Calculated properties

PBEsol+DMFT gives the (001) orthorhombic CaNiSi2 surface (space group Cmcm, No. 63) (3.9 Å film) an electronic specific-heat coefficient γ of 8.232 mJ/(mol K²).
r²SCAN predicts that Ti5Si3 (space group P63/mcm) has a phonon contribution to the entropy (T = 50 K) of 4.8 J/(mol K), a phonon contribution to the entropy (T = 100 K) of 34.4 J/(mol K), a phonon contribution to the entropy (T = 200 K) of 112.0 J/(mol K), a phonon contribution to the entropy (T = 298 K) of 176.0 J/(mol K), a phonon contribution to the entropy (T = 600 K) of 304.0 J/(mol K) and a phonon contribution to the entropy (T = 1000 K) of 404.0 J/(mol K). As measured, it has a standard entropy of 217.99 J/(mol K) (298 K).
r²SCAN predicts that orthorhombic BaY2MgO5 (space group Immm, No. 71) has a phonon contribution to the entropy (T = 50 K) of 14.4 J/(mol K), a phonon contribution to the entropy (T = 100 K) of 53.1 J/(mol K), a phonon contribution to the entropy (T = 200 K) of 135.0 J/(mol K), a phonon contribution to the entropy (T = 298 K) of 202.5 J/(mol K), a phonon contribution to the entropy (T = 600 K) of 342.9 J/(mol K) and a phonon contribution to the entropy (T = 1000 K) of 453.6 J/(mol K).
r²SCAN gives tetragonal Cu2CdSiS4 (space group I-42m, No. 121) a phonon contribution to the entropy (T = 50 K) of 31.2 J/(mol K), a phonon contribution to the entropy (T = 100 K) of 84.0 J/(mol K), a phonon contribution to the entropy (T = 200 K) of 174.4 J/(mol K), a phonon contribution to the entropy (T = 298 K) of 240.8 J/(mol K), a phonon contribution to the entropy (T = 600 K) of 371.2 J/(mol K) and a phonon contribution to the entropy (T = 1000 K) of 471.2 J/(mol K).